{"compound": "Al1 Cu1", "space_group": "P2/m, monoclinic", "method": "rev-vdW-DF2", "cell volume V (Z = 3) [Å³]": 81.16}
{"compound": "Cu1 Na1 Se1", "space_group": "P63/mmc, hexagonal", "method": "hybrid DFT (HSE06)", "volume of the unit cell [Å³]": 121.7, "number of formula units Z": 2}
{"compound": "C5 Mo2 Ti1 W2", "space_group": "P3m1, trigonal", "method": "MACE-MPA-0 (machine-learned potential)", "cell volume (Z = 1) [Å³]": 103.6, "volume per atom [Å³]": 10.36}
{"compound": "Al1 Ga1 O3", "space_group": "R3c, rhombohedral", "method": "DFT (PBEsol)", "cell volume V (hexagonal axes) [Å³]": 273.4, "number of formula units Z": 6, "volume per atom [Å³]": 9.115}
{"compound": "MgSi2", "space_group": "R-3m", "method": "DFT (r2SCAN)", "unit cell volume (hexagonal axes, Z = 3) [Å³]": 171.7, "volume per atom [Å³]": 19.08}
{"compound": "Ge1 Nb7", "space_group": "I4/mmm, tetragonal", "method": "PET-OMat-S (machine-learned potential)", "volume of the unit cell (16 atoms) [Å³]": 288.5, "volume per atom [Å³]": 18.03}
{"compound": "Ti1 W5", "space_group": "Cmmm, orthorhombic", "method": "DFT (PBE)", "volume of the conventional unit cell (12 atoms) [Å³]": 192.6}
{"compound": "Co4 Pt5", "space_group": "I4/mmm, tetragonal", "method": "DFT (r2SCAN)", "volume of the unit cell (Z = 2) [Å³]": 245.0, "volume per atom [Å³]": 13.61}
{"compound": "Pb1 S2 Tl2", "space_group": "P-3m1, trigonal", "method": "optB86b-vdW", "cell volume V (5 atoms) [Å³]": 145.3}
{"compound": "Cu2HPS4", "space_group": "P1", "method": "SevenNet-0 (machine-learned potential)", "unit cell volume (8 atoms) [Å³]": 136.8}
{"compound": "C1 Ni6 Zn2", "space_group": "Fm-3m, cubic", "method": "hybrid DFT (HSE06)", "cell volume [Å³]": 379.5, "number of formula units Z": 4}
{"compound": "Au2 Cs3 Cu1 N6 Zr3", "space_group": "C222, orthorhombic", "method": "DFT (PBE)", "unit cell volume (30 atoms) [Å³]": 658.3}
{"compound": "Br1 O1 Ti1", "space_group": "Pmmn, orthorhombic", "method": "BEEF-vdW", "unit cell volume [Å³]": 117.4, "number of atoms in the cell": 6}
{"compound": "Cd5 S1 Te4", "space_group": "R3m, rhombohedral", "method": "r2SCAN+rVV10", "unit cell volume (hexagonal axes) [Å³]": 978.9, "number of formula units Z": 3}
{"compound": "VSi", "space_group": "Cmmm", "method": "DFT (PBE)", "conventional cell volume [Å³]": 52.00, "number of formula units Z": 2, "volume per atom [Å³]": 13.00}
{"compound": "Bi1 Sc3 Te6", "space_group": "P21/m, monoclinic", "method": "r2SCAN+rVV10", "cell volume V [Å³]": 634.8, "number of formula units Z": 2}
{"compound": "S3 Se1 W6", "space_group": "Amm2, orthorhombic", "method": "r2SCAN+rVV10", "cell volume V [Å³]": 339.1, "number of atoms in the cell": 20, "volume per atom [Å³]": 16.95}
{"compound": "Cs1 Sc1 Se2", "space_group": "R-3m, rhombohedral", "method": "r2SCAN+rVV10", "volume of the unit cell (hexagonal axes, 12 atoms) [Å³]": 344.6, "volume per atom [Å³]": 28.72}
{"compound": "Li2 Mg1 S4 Si1", "space_group": "P1, triclinic", "method": "DFT (PBEsol)", "volume of the unit cell [Å³]": 328.9, "number of atoms in the cell": 16}
{"compound": "Ni2 O10 Se1 Te3", "space_group": "Pnma, orthorhombic", "method": "r2SCAN+U", "unit cell volume (64 atoms) [Å³]": 901.1, "volume per atom [Å³]": 14.08}
{"compound": "Mg2C", "space_group": "Fm-3m", "method": "hybrid DFT (HSE06)", "unit-cell volume (12 atoms) [Å³]": 158.7}
{"compound": "Ga1 In3 P4", "space_group": "Amm2, orthorhombic", "method": "DFT (PBEsol)", "unit cell volume [Å³]": 405.4, "number of atoms in the cell": 16, "volume per atom [Å³]": 25.34}
{"compound": "ErCr2B6", "space_group": "Immm", "method": "DFT (PBE)", "volume of the conventional unit cell [Å³]": 163.6, "number of atoms in the cell": 18}
{"compound": "spinel-type K2Hg(CN)4", "method": "BEEF-vdW", "cell volume [Å³]": 2240, "number of atoms in the cell": 88}